Q: What does r2SCAN+rVV10 give for LaI2Br [Cmcm]?
A: The conventional cell volume (16 atoms) is 592.0 Å³ and the volume per atom is 37.00 Å³.